Calculated properties

We ran r²SCAN on monoclinic calcium acid pyrophosphate in #15 and found that its average on-site force constant of Ca is 141 N/m, its average on-site force constant of H is 194 N/m, its average on-site force constant of P is 1055 N/m and its average on-site force constant of O is 402 N/m.